Calculated properties

Formula; Space group; Theory; Calculated excess of the least direct gap over the band gap in TASK [eV]
Cu2ZnSiS4; No. 7; TASK; 0.08
chalcopyrite CuBSe2; I-42d; TASK; 0.00
MgIn2S4; No. 227; TASK; 0.00
Cd2OS; No. 122; TASK; 0.00
Cd3Te2S; No. 44; TASK; 0.00